{"formula": "PtCu2Al2", "sg": "No. 156", "case": "neutral platinum vacancy (V_Pt), 30-atom cell, chemical potentials of the pure elements", "xc": "HSE06", "remark": "doubtful: it includes the strain energy of another functional's geometry", "formation energy [eV]": 3.17}
{"formula": "Zr3SSe5", "sg": "No. 157", "case": "2D slab, thickness of 2 layers", "xc": "HSEsol", "remark": "doubtful", "surface electron affinity [eV]": 5.16}
{"formula": "CrIr5", "sg": "Cmmm", "xc": "PBEsol", "lowest optical phonon at the zone centre (negative if imaginary) [cm⁻¹]": 118.0}
{"formula": "AgGaOS", "sg": "No. 14", "xc": "r2SCAN with spin–orbit coupling", "remark": "The undoped crystal's own electrons and holes change the coefficient by 10 μV/K or more up to 10¹⁸ per cm³ at 900 K, and the second set's often at heavier doping and lower temperature too. Those values hang on the gap, and on giving electrons and holes the same relaxation time. r2SCAN usually makes a gap too narrow. HSE06 gives these bands a gap of 1.91 eV", "undoped Seebeck coefficient (900 K) [μV/K]": -475}
{"formula": "Mg8Au2Ge", "sg": "No. 71", "xc": "r2SCAN", "formation energy [eV per atom]": -0.33}
{"formula": "LiBi4Nb3O14", "sg": "No. 15", "case": "shear strain of +4.5% between the [001] and [010] directions", "xc": "PBEsol", "mean electron effective mass [electron masses]": 1.28}
{"formula": "La2CoCuC", "sg": "No. 123", "xc": "PBEsol+DMFT", "largest lasting moment of a d shell in the paramagnet [μB]": 0.173, "largest instantaneous moment of a d shell [μB]": 1.508}
{"formula": "TiCrC2", "sg": "No. 194", "xc": "r2SCAN+rVV10", "formation energy [eV per atom]": -0.47}
{"formula": "ZnHfN2", "sg": "No. 156", "xc": "r2SCAN", "highest phonon frequency [cm-1]": 751, "highest longitudinal phonon frequency at gamma [cm-1]": 751, "mean phonon frequency [cm-1]": 336, "Debye temperature of the mean phonon frequency [K]": 644, "widest phonon gap [cm-1]": 46, "zero point energy [meV/atom]": 62.4}
{"formula": "Y6MnSn2S14", "sg": "P3", "xc": "r2SCAN", "field gradient Vzz (Mn) [×10²¹ V/m²]": -0.25, "field gradient's asymmetry (Mn)": 0.00, "quadrupole coupling size (Mn) [MHz]": 2.00, "highest NQR line (Mn) [MHz]": 0.600}
{"formula": "LaNbSi", "sg": "No. 139", "xc": "r2SCAN", "resistivity times mean free path along worst axis [×10⁻¹⁶ Ω m²]": 60.3}
{"formula": "WMnPd6", "sg": "No. 123", "xc": "r2SCAN with spin–orbit coupling", "magnetic anisotropy constant [MJ/m³]": -0.67, "magnetic anisotropy energy [meV per magnetic atom]": -0.50, "spin magnetisation [T]": 0.50}
{"formula": "mercury chromite", "sg": "No. 141", "case": "(100)-plane biaxial strain: -2%", "xc": "PBEsol+DMFT", "largest lasting moment of a d shell in the paramagnet [μB]": 2.932, "largest instantaneous moment of a d shell [μB]": 3.066}
{"formula": "Tl3Co(NO2)6", "sg": "Fm-3", "xc": "r2SCAN+U", "vibrational free energy (50 K) [meV/atom]": 89, "vibrational free energy (100 K) [meV/atom]": 84, "vibrational free energy (200 K) [meV/atom]": 68, "vibrational free energy (298 K) [meV/atom]": 44, "vibrational free energy (600 K) [meV/atom]": -61, "vibrational free energy (1000 K) [meV/atom]": -251}
{"formula": "HfZr2Pd4As4", "sg": "No. 6", "xc": "r2SCAN", "elastic constant (C46) [GPa]": 1.0}
{"formula": "Zr2Ta3Si4", "sg": "No. 14", "case": "neutral tantalum vacancy (V_Ta) (14-fold site), 36-atom cell, chemical potentials of the pure elements", "xc": "r2SCAN+rVV10", "formation energy [eV]": 3.37}
{"formula": "MgCdTe2", "sg": "R3m", "case": "(01-18) surface, ending in MgCdTe2 over MgCdTe2, from the bulk band edges", "xc": "r2SCAN+rVV10", "surface electron affinity [eV]": 3.92}
{"formula": "CaScIr", "sg": "No. 129", "xc": "r2SCAN", "mean Bader charge (Ca) [e]": 1.31, "mean Bader charge (Sc) [e]": 1.43, "mean Bader charge (Ir) [e]": -2.75}
{"formula": "Ti3Os", "sg": "No. 71", "xc": "the RPA on formation and cohesion (on r2SCAN's orbitals)", "remark": "from hcp Ti", "formation energy by the RPA [eV per atom]": -0.358}
{"formula": "IrMoO6", "sg": "No. 14", "xc": "r2SCAN", "mean Bader basin volume (Ir) [Å³]": 10.3, "mean Bader basin volume (Mo) [Å³]": 8.6, "mean Bader basin volume (O) [Å³]": 13.6}
{"formula": "Ni3Ga7 (111)", "sg": "No. 229", "xc": "the study of adsorption in HSE06+D4 (starting from r2SCAN's structures)", "adsorption energy of O by HSE06+D4 [eV]": 0.20, "adsorption energy of N by HSE06+D4 [eV]": 0.46, "adsorption energy of N less that of O by HSE06+D4 [eV]": 0.26}
{"formula": "K2SrTa2O7", "sg": "No. 139", "xc": "r2SCAN", "density [g/cm³]": 6.16, "energy above competing phases [meV/atom]": -44, "cohesive energy [eV/atom]": 6.28}
{"formula": "amorphous Ge48Si12Se40", "xc": "r2SCAN+rVV10", "remark": "a learned potential made the glass", "density [g/cm³]": 4.576, "Young's modulus [GPa]": 44.600, "mean coordination": 3.203, "mean bond length [Å]": 2.445, "formation energy [eV/atom]": -0.080}
{"formula": "Ba2Cu2HfSe5", "sg": "No. 12", "xc": "r2SCAN+rVV10", "elastic constant (C46) [GPa]": 5.1}